First-principles data

| crystal | symmetry | case | functional | remark | result |
|---|---|---|---|---|---|
| Zn$_2$Cu$_4$MnSc | P4/mmm | - | r²SCAN | - | Drude plasma frequency 4.73 eV; root mean square (RMS) electron velocity on the Fermi surface 5.17 ×10⁵ m/s; ρ$_0$ × λ 12.3 ×10⁻¹⁶ Ω m²; lowest plasma frequency ω$_p$ 3.55 eV; maximum plasma energy ħω_p 5.23 eV; electrical resistivity times electron mean free path (ρ·λ) for transport along the best axis 10.2 ×10⁻¹⁶ Ω m² |
| Sn$_7$Cu$_2$La$_6$ | C2/m | Sn-119 Moessbauer spectrometry | r²SCAN | - | average Mössbauer isomer shift (IS) referenced to CaSnO$_3$ or SnO$_2$ 1.97 mm/s |
| PbLi$_3$F$_7$ | Cm | - | HSE | - | calculated band gap E$_g$ 4.89 eV |
| HgZnTe2 | I-42d | temperature: 300 | Boltzmann equation in r²SCAN+rVV10 | - | mean phonon thermal conductivity κ$_{ph}$ at 300 K calculated using r2SCAN with van der Waals corrections 1.05 W/mK; minimum over directions of the lattice thermal conductivity κ$_l$ at 300 K from r2SCAN Boltzmann transport 1.01 W/mK; κ$_L$,max/κ$_L$,min at 300 K (r2SCAN, BTE) 1.11; mean relative phonon linewidth at 300 K (BTE, r2SCAN) 4.10 %; ratio of coherence conductivity κ$_c$ to total lattice thermal conductivity κ$_L$ at 300 K (BTE with the r2SCAN functional) 8.00 % |
| C$_{17}$H$_{17}$NO$_4$Zn | C2 | - | r²SCAN+rVV10 | - | in-plane m$_e$* 2.1 m₀; DOS effective mass m$_d$* of the conduction band 3.0 m₀; conduction-band effective DOS at 300 K 1.3e+20 cm^-3; energy of the next conduction band above the lowest one 0.12 eV; hole effective mass 4.2 m₀; effective mass of holes within the layers 2.8 m₀ |
| NbLaBa$_2$O$_6$ | P2$_1$/c | neutral vacant Ba site (Va$_{Ba}$), 40-atom host supercell, chemical potentials taken from the elemental phases | r²SCAN+rVV10 | doubtful: it includes the strain energy of another functional's geometry | E$_f$ 8.84 eV |
| RhAgS$_2$ | R-3m | - | r²SCAN | - | low-frequency dielectric constant 12.1 |
| AlTi$_3$N$_2$ MAX phase | - | - | HSEsol | - | calculated band gap E$_g$ 0.00 eV |
| Lu$_3$O$_4$Br | P4/mmm | - | MACE-MPA-0 (machine-learned potential) | - | softest optical mode frequency at q = 0 (negative if unstable) -46.80 cm⁻¹ |
| AlZn$_3$CuPt$_9$Ni$_2$ | Pmmm | (101) surface plane | r²SCAN | on the NiPt5ZnAl side of (101), O next to Al, H to Pt | activation barrier E$_a$ for H$_2$O(ads) dissociation calculated with the r2SCAN functional 0.45 eV; r2SCAN TS energy for H$_2$O dissociation relative to the gas-phase molecule and clean surface -0.17 eV; r2SCAN energy of H$_2$O fragments coadsorbed on neighboring sites -0.74 eV |
| KNpF6 | P-31c | - | r²SCAN+U | - | energy above the convex hull 5 meV atom⁻¹; density 4.04 g/cm^3 |
| TlLu(SeO4)2 | P-3m1 | - | r²SCAN | - | energy above the convex hull 14 meV atom⁻¹; atomization energy per atom 4.32 eV per atom; density 5.11 g/cm^3; E$_{form}$ (SOC) -1.446 eV per atom |